Computed values

According to DFT (PBEsol), TaFeCo2As2 (Pmc21) has a unit cell volume (Z = 2) of 154.7 Å³.
At the r2SCAN+rVV10 level, Cd3AgLuTe5 (P3m1, trigonal) shows a unit cell volume of 329.6 Å³ and a number of formula units Z of 1.
According to r2SCAN meta-GGA, Al3Ga3Zn5 (R3m, rhombohedral) has a cell volume V (hexagonal axes) of 518.8 Å³ and a number of formula units Z of 3.
At the r2SCAN meta-GGA level, Mg3Cd5S5Te3 (P3m1) shows a volume of the unit cell of 447.2 Å³ and a number of formula units Z of 1.
According to CHGNet 0.3.0 (machine-learned potential), InMg (P-6m2, hexagonal) has a conventional cell volume (2 atoms) of 47.94 Å³.
At the PET-OMat-S (machine-learned potential) level, Pt2YbAs2 (Fmmm, orthorhombic) shows a unit cell volume of 383.9 Å³, a number of formula units Z of 4 and a volume per atom of 19.19 Å³.
According to DFT-LDA, wurtzite InSb has a conventional cell volume (Z = 2) of 135.0 Å³ and a volume per atom of 33.74 Å³.
According to HISS, inverse Heusler CoMn2Si (remark: doubtful) has a conventional cell volume (16 atoms) of 204.1 Å³.